| Formula | Symmetry | Functional | Remark | Result |
|---|---|---|---|---|
| MgAu4Zn3 | P4/mmm | r²SCAN | - | energy above the convex hull 7 meV atom⁻¹; energy of cohesion 2.80 eV/atom; density of states at the Fermi energy 0.24 per eV per atom; bare Sommerfeld coefficient 4.48 mJ/(mol K²); density 13.06 g cm⁻³; DFT+SOC formation energy -0.331 eV/atom |
| Y-Mg-In compound Y₂Mg₃In | Fmmm, #69 | r²SCAN | - | energy above the convex hull 52 meV atom⁻¹; energy of cohesion 2.89 eV/atom; density of states at the Fermi energy 0.68 per eV per atom; bare Sommerfeld coefficient 9.66 mJ/(mol K²); density 3.91 g cm⁻³ |
| lanthanum rhodium antimonide (LaRh₆Sb₄) | P6̄m2, #187 | r²SCAN | - | energy above the convex hull 0.0 meV atom⁻¹; energy of cohesion 4.91 eV/atom; density of states at the Fermi energy 0.52 per eV per atom; bare Sommerfeld coefficient 13.5 mJ/(mol K²); density 10.17 g cm⁻³; DFT+SOC formation energy -0.655 eV/atom |
| Ca-Pd-In-Sn compound Ca₃PdIn₃Sn₂ | P6̄2m, #189 | r²SCAN | - | energy above the convex hull 0.0 meV atom⁻¹; energy of cohesion 3.36 eV/atom; density of states at the Fermi energy 0.27 per eV per atom; bare Sommerfeld coefficient 5.67 mJ/(mol K²); density 5.89 g cm⁻³; DFT+SOC formation energy -0.686 eV/atom |
| manganese ruthenium germanide (Mn₅Ru₆Ge) | Cmmm, #65 | r²SCAN | - | energy above the convex hull 4 meV atom⁻¹; energy of cohesion 5.01 eV/atom; density of states at the Fermi energy 0.47 per eV per atom; bare Sommerfeld coefficient 13.4 mJ/(mol K²); density 9.86 g cm⁻³ |
| Cr-Zn-Al compound CrZn₂Al | P4/mmm, #123 | r²SCAN | - | energy above the convex hull 41 meV atom⁻¹; energy of cohesion 2.59 eV/atom; density of states at the Fermi energy 0.28 per eV per atom; bare Sommerfeld coefficient 2.64 mJ/(mol K²); density 6.15 g cm⁻³ |
| Ho2BiO2 | I4/mmm | r²SCAN | 4f levels left out | energy above the convex hull 0.0 meV atom⁻¹; density of states at the Fermi energy 0.11 per eV per atom; bare Sommerfeld coefficient 1.35 mJ/(mol K²); density 9.61 g cm⁻³; DFT+SOC formation energy -2.986 eV/atom |
| Ca-Zn-In compound CaZn₂In | Pmma, #51 | r²SCAN | - | energy above the convex hull 33 meV atom⁻¹; energy of cohesion 2.22 eV/atom; density of states at the Fermi energy 0.33 per eV per atom; bare Sommerfeld coefficient 3.12 mJ/(mol K²); density 5.69 g cm⁻³ |
| Cr2PdPt9 | P4/mmm | r²SCAN | - | energy above the convex hull 3 meV atom⁻¹; energy of cohesion 5.43 eV/atom; density of states at the Fermi energy 1.30 per eV per atom; bare Sommerfeld coefficient 36.6 mJ/(mol K²); density 18.2 g cm⁻³; DFT+SOC formation energy -0.234 eV/atom |
| Pd12Cu6Ga | R-3 | r²SCAN | - | energy above the convex hull 33 meV atom⁻¹; energy of cohesion 4.13 eV/atom; density of states at the Fermi energy 0.65 per eV per atom; bare Sommerfeld coefficient 29.1 mJ/(mol K²); density 10.89 g cm⁻³ |
| palladium tin sulfide (Pd₆Sn₂S) | P6̄2m, #189 | r²SCAN | - | energy above the convex hull 96 meV atom⁻¹; energy of cohesion 4.19 eV/atom; density of states at the Fermi energy 0.30 per eV per atom; bare Sommerfeld coefficient 6.30 mJ/(mol K²); density 10.3 g cm⁻³; DFT+SOC formation energy -0.400 eV/atom |
| Ti-V-Mn-Co compound TiVMnCo | P4mm, #99 | r²SCAN | - | energy above the convex hull 112 meV atom⁻¹; energy of cohesion 4.53 eV/atom; density of states at the Fermi energy 0.77 per eV per atom; bare Sommerfeld coefficient 7.20 mJ/(mol K²); density 7.11 g cm⁻³ |